Crystal & Space group & Theory & Remark & Result \\
\hline
hexagonal Li2O2 & P63/mmc & HSE06 & - & unit-cell volume 64.00 Å³; number of formula units Z 2 \\
InCd$_{2}$CuS$_{4}$ & No. 82 & r2SCAN & - & unit-cell volume 371.4 Å³; number of atoms in the cell 16; volume per atom 23.21 Å³ \\
Ag$_{2}$MgGeS$_{4}$ & No. 82 & PET-MAD-S 1.6 (machine-learned potential) & - & unit-cell volume 358.3 Å³; number of formula units Z 2 \\
Ba$_{4}$SbTe$_{2}$Cl & No. 139 & r2SCAN+D4 & - & unit-cell volume (Z = 2) 672.9 Å³ \\
dicalcium ruthenate (Ca$_{2}$RuO$_{4}$) & No. 64 & MACE-MPA-0 (machine-learned potential) & - & unit-cell volume (28 atoms) 356.3 Å³; volume per atom 12.73 Å³ \\
IrAgCs$_{2}$Cl$_{6}$ & No. 225 & r2SCAN & - & unit-cell volume 1066 Å³; number of formula units Z 4 \\
Tl2FeFCl3 & Immm & CHGNet 0.3.0 (machine-learned potential) & not the ground state & unit-cell volume (14 atoms) 367.3 Å³ \\
KIrS2 & R-3m & PET-MAD-S 1.6+D3(BJ) (machine-learned potential) & - & unit-cell volume (hexagonal axes, Z = 3) 236.1 Å³ \\
CdZnSSe & Pmm2 & PBEsol & - & unit-cell volume 93.61 Å³; number of formula units Z 1 \\
Ru$_{8}$AgSr$_{7}$F$_{48}$ & No. 2 & r2SCAN & - & unit-cell volume 821.8 Å³; number of formula units Z 1 \\
CuCaOS & No. 63 & MACE-MPA-0 (machine-learned potential) & doubtful: it relaxed to a cell whose proportions differ from the given one's by over 8% & unit-cell volume 250.8 Å³; number of atoms in the cell 16 \\
In$_{3}$S & No. 44 & LDA & doubtful: it relaxed to a cell whose proportions differ from the given one's by over 8% & unit-cell volume (8 atoms) 195.2 Å³ \\
211 MAX phase AlTi$_{2}$C & - & revTPSS & - & unit-cell volume (8 atoms) 109.9 Å³; volume per atom 13.74 Å³ \\
Cu$_{4}$KBr$_{5}$ & No. 82 & HSE06 & - & unit-cell volume (20 atoms) 538.8 Å³ \\
Fe$_{3}$GeAl$_{2}$ & No. 123 & PBEsol & - & unit-cell volume (Z = 1) 68.70 Å³; volume per atom 11.45 Å³ \\
Sn$_{2}$NiBaGe & No. 107 & WC & - & unit-cell volume 231.4 Å³; number of formula units Z 2 \\
Pt$_{3}$V$_{12}$As & No. 47 & r2SCAN & - & unit-cell volume (Z = 1) 217.0 Å³ \\
HgSnCs$_{2}$I$_{6}$ & No. 148 & HSEsol & - & unit-cell volume (hexagonal axes) 1290 Å³; number of atoms in the cell 30 \\
K$_{2}$PtSe$_{2}$O$_{6}$ & No. 12 & r2SCAN+rVV10 & - & unit-cell volume (Z = 2) 381.0 Å³; volume per atom 17.32 Å³ \\
AgSbP$_{2}$Te$_{6}$ & No. 148 & r2SCAN+rVV10 & - & unit-cell volume (hexagonal axes) 1834 Å³; number of atoms in the cell 60 \\
BeTi & R-3m & MACE-MPA-0 (machine-learned potential) & - & unit-cell volume (hexagonal axes, 6 atoms) 75.25 Å³ \\
Ti$_{16}$Bi$_{8}$O$_{43}$ & No. 1 & r2SCAN & - & unit-cell volume 836.8 Å³; number of atoms in the cell 67 \\
AsSbSeTe$_{2}$ & No. 160 & optB88-vdW & - & unit-cell volume (hexagonal axes) 445.3 Å³; number of formula units Z 3 \\
AgCuP2S6 & C2/c & r2SCAN & - & unit-cell volume (Z = 4) 846.0 Å³ \\